DFT results

DFT-r2SCAN predicts that YRhB4 (space group Pbam) has a slope of ω(P) for the highest-energy phonon of 4.7 cm-1/GPa, a Grüneisen parameter γi of the highest-wavenumber mode of 1.18, a minimum mode Grüneisen parameter for frequencies at or above 50 cm-1 of 0.81 and a bulk modulus (K) of 219 GPa.